| formula | symmetry | functional | mean ε2 over 800–2500 nm (interband only, no Drude term) |
|---|---|---|---|
| PdRhFe6 | No. 65 | DFT (r2SCAN) | 42 |
| CrTaSi | No. 189 | DFT (r2SCAN) | 31 |
| Sc2AuAs | Cmcm | DFT (r2SCAN) | 15 |
| Bi2AlTi6 | No. 189 | DFT (r2SCAN) | 41 |
| Be3Ti | No. 166 | DFT (r2SCAN) | 33 |
| CaIrZn | C2/m | DFT (r2SCAN) | 24 |
| ZrPd9Te2 | P4/mmm | DFT (r2SCAN) | 35 |
| Hf3Ir2AuAl3 | P-62m | DFT (r2SCAN) | 20 |
| SnPd3Sc | No. 63 | DFT (r2SCAN) | 22 |
| AlGa4Zn3Ca2 | No. 115 | DFT (r2SCAN) | 20 |
| Sr2AuGaP | P21/m | r2SCAN+rVV10 | 11 |
| Ga9Co2La | No. 191 | DFT (r2SCAN) | 39 |
| USbTe | No. 129 | r2SCAN+rVV10 | 18 |
| AuTi4GeN2 | No. 187 | DFT (r2SCAN) | 47 |
| Sn2Co4CaGe4 | No. 121 | DFT (r2SCAN) | 12 |
| PtNi3Si4 | No. 11 | DFT (r2SCAN) | 19 |
| AgCuPd2 | No. 166 | DFT (r2SCAN) | 26 |
| CoYbC2 | No. 38 | DFT (r2SCAN) | 21 |
| Zr2Mo | C2/m | DFT (r2SCAN) | 45 |
| TaNbW4Mo2 | P-4m2 | DFT (r2SCAN) | 35 |
| Pd8MgSb2 | No. 71 | DFT (r2SCAN) | 40 |
| Ga2Zn3Au8 | No. 65 | DFT (r2SCAN) | 54 |
| Al3Au2PdZr3 | No. 189 | DFT (r2SCAN) | 35 |
| ZrRh2Sb | No. 194 | DFT (r2SCAN) | 20 |